Compound, Symmetry, Method, Result
rhombohedral GaPdO2, R-3m, r2SCAN+rVV10, cell volume V (hexagonal axes) 133.9 Å³; number of formula units Z 3
rhombohedral PbNa2TeO6, R-3, HSE06 hybrid DFT, cell volume V (hexagonal axes) 365.7 Å³; number of atoms in the cell 30
diamond-cubic germanium, Fd-3m, r2SCAN meta-GGA, cell volume V (8 atoms) 183.1 Å³
tetragonal MgRb2Cl4, I4/mmm, r2SCAN+rVV10, cell volume V (14 atoms) 394.2 Å³
MgScCu2, Fm-3m, DFT (PBEsol), cell volume V 251.6 Å³; number of formula units Z 4
Li2TaNbS6, R3, DFT (PBE), cell volume V (hexagonal axes) 584.5 Å³; number of formula units Z 3
orthorhombic AgNO2 (silver nitrite), Imm2, rVV10, cell volume V 109.1 Å³; number of formula units Z 2
hexagonal Al3OsNb2, P63/mmc, DFT-LDA, cell volume V 180.0 Å³; number of formula units Z 2
monoclinic SnTi2Zn2O8, C2/m, DFT (PBEsol), cell volume V (26 atoms) 300.3 Å³
trigonal Mg5BaAs4, P-3m1, r2SCAN meta-GGA, cell volume V 239.2 Å³; number of atoms in the cell 10
zircon-type ScVO4, I41/amd, HSE06 hybrid DFT, cell volume V 279.9 Å³; number of atoms in the cell 24
tetragonal Al2Cu2PtIrHf2, P-4m2, r2SCAN meta-GGA, cell volume V 123.1 Å³; number of atoms in the cell 8
orthorhombic NbTaHf2C4, Pmm2, DFT-LDA, cell volume V 90.97 Å³; number of atoms in the cell 8
Cu3Bi, R-3m, DFT (PBEsol), "cell volume V (hexagonal axes, Z = 9) 555.5 Å³"
hexagonal Zn3Pd2Ca, P6/mmm, r2SCAN meta-GGA, cell volume V 103.6 Å³; number of atoms in the cell 6
orthorhombic GaIn3As2P2, Amm2, MACE-MPA-0+D3(BJ) (machine-learned potential), cell volume V (16 atoms) 412.7 Å³